Task: estimate the PET-OMat-S (machine-learned potential) result for zirconium(IV) sulfide (#227).
Answer: unit cell volume 1149 Å³ and number of formula units Z 16

Q: What does r²SCAN+rVV10 give for Au2ZrOSe4 (#11)?
A: The volume of the conventional unit cell is 357.4 Å³ and the number of atoms in the cell is 16.

Q: What does optPBE-vdW give for Cu2In2TeS3 (#5)?
A: The cell volume V (16 atoms) is 389.5 Å³.

Task: estimate the r2SCAN result for BaCaZnO3 (Cmcm).
Answer: cell volume V 378.2 Å³ and number of atoms in the cell 24

Q: What does HSE06+D3(BJ) give for VTaCSe2 (#156)?
A: The unit cell volume is 74.29 Å³, the number of formula units Z is 1 and the volume per atom is 14.86 Å³.

Task: estimate the PBEsol result for W2Co2CSe (#31).
Answer: cell volume V (Z = 2) 141.9 Å³

Task: estimate the r2SCAN result for YMn4B (#191).
Answer: unit cell volume 175.4 Å³ and number of atoms in the cell 12

Task: estimate the optB88-vdW result for La3CoSb (#221).
Answer: cell volume (Z = 1) 147.0 Å³

Task: estimate the r2SCAN result for BiAuO3 (#57).
Answer: unit cell volume 296.6 Å³ and number of formula units Z 4

Task: estimate the EAM (force field) result for CuAuAg7 (P312).
Answer: unit-cell volume (Z = 1) 148.6 Å³

Q: What does r2SCAN give for AgSc3S4Cl2 (C2/m)?
A: The unit cell volume (20 atoms) is 444.2 Å³ and the volume per atom is 22.21 Å³.

Q: What does PBEsol give for CoCuBe2 (#139)?
A: The conventional cell volume is 141.6 Å³ and the number of formula units Z is 4.

Q: What does PBEsol give for aluminium monoxide (#44)?
A: The unit cell volume (Z = 4) is 117.4 Å³ and the volume per atom is 14.67 Å³.

Task: estimate the PBEsol result for SrThCl6 (#148).
Answer: unit cell volume (hexagonal axes, Z = 3) 765.8 Å³

Task: estimate the PBE+SOC result for Cu4BrCl3 (#215).
Answer: volume of the unit cell 166.2 Å³, number of formula units Z 1 and volume per atom 20.77 Å³

Task: estimate the MACE-MPA-0 (machine-learned potential) result for Sc4Ru3Fe (#139).
Answer: unit cell volume 263.7 Å³ and number of formula units Z 2

Q: What does r²SCAN+D3(BJ) give for InSiTe3 (#12)?
A: The unit cell volume is 632.8 Å³ and the number of formula units Z is 4.

Q: What does PET-MAD-S 1.6 (machine-learned potential) give for spinel MgRh2O4 (#227)?
A: The conventional cell volume is 624.4 Å³, the number of atoms in the cell is 56 and the volume per atom is 11.15 Å³.

Task: estimate the PBEsol result for Mn4BC (I422).
Answer: volume of the unit cell 100.1 Å³, number of atoms in the cell 12 and volume per atom 8.343 Å³

Q: What does r2SCAN give for Sr2TaPt4Si3 (#115)?
A: The volume of the unit cell (10 atoms) is 189.9 Å³ and the volume per atom is 18.99 Å³.

Q: What does HSE06 give for In2NF3 (#122)?
A: The unit-cell volume (24 atoms) is 300.2 Å³.

Task: estimate the PBEsol result for Sc5Te4 (#87).
Answer: cell volume V 469.4 Å³, number of formula units Z 2 and volume per atom 26.08 Å³

Task: estimate the r2SCAN result for Cr4RuPd (#216).
Answer: cell volume (24 atoms) 294.7 Å³

Task: estimate the PBEsol result for SrSn2Te3 (#71).
Answer: unit cell volume (Z = 2) 397.2 Å³ and volume per atom 33.10 Å³

Task: estimate the PET-OMat-S (machine-learned potential) result for YAgGe2S4 (P2/m).
Answer: unit cell volume (8 atoms) 167.8 Å³

Q: What does r²SCAN+rVV10 give for RbLiAgBr3 (#11)?
A: The unit cell volume is 343.0 Å³ and the number of atoms in the cell is 12.

Q: What does r2SCAN give for InMo3O3 (C2/m)?
A: The volume of the conventional unit cell (28 atoms) is 407.4 Å³.

Task: estimate the r²SCAN+U result for RbAgFeF6 (Pmmm).
Answer: unit-cell volume (9 atoms) 144.8 Å³ and volume per atom 16.09 Å³

Task: estimate the MACE-MPA-0 (machine-learned potential) result for La2AsO2 (I4/mmm).
Answer: unit cell volume (Z = 2) 205.9 Å³ and volume per atom 20.59 Å³

Q: What does r2SCAN give for Tl2SrSb2Se5 (R3m)?
A: The cell volume (hexagonal axes, 30 atoms) is 896.4 Å³.

Q: What does optPBE-vdW give for BaIn6Pb2 (P4/mmm)?
A: The unit cell volume is 289.6 Å³ and the number of atoms in the cell is 9.

Q: What does PBEsol give for Ti5Ta (#38)?
A: The cell volume V (12 atoms) is 202.0 Å³.